monoclinic WO₂F₂ [Cc] | r2SCAN+rVV10 | volume of the unit cell 286.8 Å³ | number of formula units Z 4
monoclinic Sn₂TiPtS₄Te₄ [Cm] | r2SCAN | volume of the unit cell 642.7 Å³ | number of formula units Z 2
orthorhombic BaAu₂GeSe₄ [I222] | r2SCAN+rVV10 | volume of the unit cell 440.2 Å³ | number of atoms in the cell 16
tetragonal CdIr₂Ge₂ [I4/mmm] | r2SCAN | volume of the unit cell 173.9 Å³ | number of atoms in the cell 10 | volume per atom 17.39 Å³
rhombohedral In₂B₂AlP₅ [R3m] | PET-OMat-S (machine-learned potential) | volume of the unit cell (hexagonal axes, 30 atoms) 570.4 Å³
monoclinic ordered AlP₀.₅As₀.₅ [Cm] | PET-OMat-S (machine-learned potential) | volume of the unit cell (24 atoms) 531.7 Å³
tetragonal Nb₄AlSn [I422] | MACE-MPA-0 (machine-learned potential) | volume of the unit cell (Z = 2) 223.4 Å³ | volume per atom 18.62 Å³
cubic HoPo [Fm3̄m] | r2SCAN+rVV10 | volume of the unit cell 243.2 Å³ | number of formula units Z 4
orthorhombic AgAu₅Ge₂ [Amm2] | PBEsol | volume of the unit cell (Z = 2) 275.4 Å³
hexagonal FeNbSe₄ [P6̄m2] | rev-vdW-DF2 | volume of the unit cell 121.6 Å³ | number of formula units Z 1
Cs2TlGaCl6 [Fm-3m] | r2SCAN | volume of the unit cell 1260 Å³ | number of atoms in the cell 40 | volume per atom 31.51 Å³
1T-PdSe₂ | optPBE-vdW | volume of the unit cell 62.72 Å³ | number of atoms in the cell 3